Calculated properties

crystal & symmetry & functional & remark & result \\
\hline
GeAs$_{2}$ & Pnma & r2SCAN+rVV10 & - & unit cell volume (12 atoms) 286.0 Å³ \\
Cd4SSeTe2 & P-42m, No. 111 & PET-OMAD-S+D3(BJ) (machine-learned potential) & - & cell volume 232.9 Å³; number of formula units Z 1 \\
wurtzite InSb & - & WC & - & volume of the conventional unit cell (4 atoms) 137.1 Å³ \\
Cu$_{2}$ZrY & Fm-3m & r2SCAN+D3(BJ)-ATM & - & unit cell volume 298.9 Å³; number of formula units Z 4 \\
Zn4S3Se & P3m1 & PBE & - & unit cell volume 335.6 Å³; number of formula units Z 2; volume per atom 20.97 Å³ \\
fcc Cu & - & PBE & - & volume of the conventional unit cell 47.41 Å³; number of atoms in the cell 4 \\
hexagonal Y$_{2}$O$_{3}$ & P-3m1 & PBE & - & cell volume V (Z = 1) 68.33 Å³; volume per atom 13.67 Å³ \\
HfZr3O8 & P-42m & vdW-DF & - & volume of the conventional unit cell 142.9 Å³; number of atoms in the cell 12 \\
cubic ZnS & - & r2SCAN+rVV10 & - & cell volume V 155.0 Å³; number of atoms in the cell 8; volume per atom 19.37 Å³ \\
Gd$_{2}$BaSe$_{3}$ & P-3m1 & PET-OMat-S (machine-learned potential) & not the ground state & cell volume V 170.2 Å³; number of atoms in the cell 6 \\
Pd$_{2}$GeSi & Pmn2$_{1}$ & PBEsol & - & cell volume V 121.5 Å³; number of formula units Z 2; volume per atom 15.18 Å³ \\
Li2IrH2 & I4/mmm & r²SCAN & - & cell volume V 89.70 Å³; number of formula units Z 2 \\